First-principles data

At the r2SCAN level, Mg$_{2}$TcO$_{4}$ (space group Imm2) shows a cell volume (Z = 4) of 304.6 Å³.
According to PBE, B$_{2}$Al$_{2}$Sb$_{3}$As (space group R3m) has a cell volume (hexagonal axes) of 547.9 Å³ and a number of formula units Z of 3.
According to LDA, RbScGeBr$_{6}$ (space group P312) has a cell volume of 295.3 Å³ and a number of formula units Z of 1.
At the r2SCAN+rVV10 level, Rb$_{2}$Te$_{5}$ (space group C2/m) shows a cell volume (Z = 2) of 544.0 Å³.
At the r2SCAN level, Cs2Rb3KF6 (space group C2/m) shows a cell volume (Z = 2) of 562.8 Å³ and a volume per atom of 23.45 Å³.
At the r2SCAN+rVV10 level, RbAuPo (space group P6$_{3}$/mmc) shows a cell volume (Z = 2) of 210.1 Å³ and a volume per atom of 35.01 Å³.
At the PBE level, C54-TiSi$_{2}$ shows a cell volume of 339.9 Å³, a number of formula units Z of 8 and a volume per atom of 14.16 Å³.
According to r2SCAN, ZnIn$_{7}$Ga$_{2}$ON$_{9}$ (space group Cm) has a cell volume (Z = 2) of 572.4 Å³ and a volume per atom of 14.31 Å³.
According to PBEsol, CoPt$_{2}$Fe (space group I$\bar{4}$m2) has a cell volume of 105.4 Å³ and a number of atoms in the cell of 8.
At the r2SCAN+rVV10 level, Mg$_{4}$ZnSe$_{5}$ (space group P3m1) shows a cell volume of 506.4 Å³ and a number of formula units Z of 2.
At the r2SCAN+rVV10 level, Cu$_{2}$CdGeSe$_{3}$S (space group Cm) shows a cell volume (Z = 2) of 350.2 Å³.
At the r2SCAN level, In$_{4}$SiC$_{4}$ (space group P6$_{3}$mc) shows a cell volume of 281.2 Å³ and a number of formula units Z of 2.
At the PBEsol level, Sn$_{2}$GeSiO$_{8}$ (space group C2) shows a cell volume of 379.4 Å³ and a number of formula units Z of 2.
At the HSE06 level, BaSr$_{2}$Fe$_{2}$SnO$_{9}$ (space group P$\bar{3}$m1) shows a cell volume (15 atoms) of 184.3 Å³ and a volume per atom of 12.29 Å³.
At the PET-OMat-S (machine-learned potential) level, BaSr (space group Fd-3m) shows a cell volume of 933.2 Å³, a number of formula units Z of 8 and a volume per atom of 58.32 Å³.
At the r2SCAN level, Na$_{2}$In$_{2}$GeSe$_{6}$ (space group Cc) shows a cell volume (44 atoms) of 1294 Å³.